DFT results

Y(SH)S (space group P21/m) by DFT-r2SCAN => energy above hull 7 meV/atom, cohesive energy 4.65 eV/atom, density 3.33 g/cm³
Cl9 Rb3 Ti2 (space group Cmc21) by r²SCAN+U+rVV10 => energy above hull 0.0 meV/atom, density 2.96 g/cm³
Sb2TeCl (space group R-3m) by r²SCAN+rVV10 => energy above hull 36 meV/atom, cohesive energy 2.74 eV/atom, density 5.23 g/cm³, formation energy with spin-orbit coupling -0.378 eV/atom
Cl8 H5 N6 O2 P5 (space group P-1) by r²SCAN+rVV10 => energy above hull 48 meV/atom, cohesive energy 3.71 eV/atom, density 2.03 g/cm³
C12H12BN8Tl (space group P-1) by r²SCAN+rVV10 => energy above hull 178 meV/atom, cohesive energy 5.02 eV/atom, density 2.32 g/cm³, formation energy with spin-orbit coupling -0.084 eV/atom
C7H9LiO9S (space group P-1) by r²SCAN+rVV10 => energy above hull 110 meV/atom, cohesive energy 4.79 eV/atom, density 1.86 g/cm³
RaBi2F8 (space group C2/m) by DFT-r2SCAN => energy above hull 0.0 meV/atom, cohesive energy 4.23 eV/atom, density 7.68 g/cm³, formation energy with spin-orbit coupling -2.933 eV/atom
Fe1 Ga1 O6 Te1 (space group P-31c) by r²SCAN+U => energy above hull 71 meV/atom, density 6.09 g/cm³, formation energy with spin-orbit coupling -1.561 eV/atom
Bi1 Cl8 Ge2 Na1 (space group P-1) by r²SCAN+rVV10 => energy above hull 35 meV/atom, cohesive energy 3.07 eV/atom, density 3.35 g/cm³, formation energy with spin-orbit coupling -1.178 eV/atom
Cl7 Mo3 S1 (space group Cm) by r²SCAN+U+rVV10 => energy above hull 16 meV/atom, density 3.63 g/cm³
NiMn(PO4)2 (space group R3) by r²SCAN+U => energy above hull 44 meV/atom, density 3.69 g/cm³
Tl2SrCaCl6 (space group R3) by r²SCAN+rVV10 => energy above hull 47 meV/atom, cohesive energy 3.85 eV/atom, density 4.02 g/cm³, formation energy with spin-orbit coupling -2.138 eV/atom
Ca4Ta2O9 (space group P-3c1) by DFT-r2SCAN => energy above hull 16 meV/atom, cohesive energy 6.65 eV/atom, density 5.48 g/cm³, formation energy with spin-orbit coupling -3.325 eV/atom
Ag1 As1 Sr2 (space group Fm-3m) by r²SCAN+rVV10 => energy above hull 122 meV/atom, cohesive energy 3.35 eV/atom, density 5.40 g/cm³
Ba4CuInS6 (space group P21/c) by r²SCAN+rVV10 => energy above hull 0.0 meV/atom, cohesive energy 4.72 eV/atom, density 4.65 g/cm³
Bi1 O8 Se2 Tl1 (space group R-3) by DFT-r2SCAN => energy above hull 17 meV/atom, cohesive energy 3.59 eV/atom, density 5.84 g/cm³, formation energy with spin-orbit coupling -0.841 eV/atom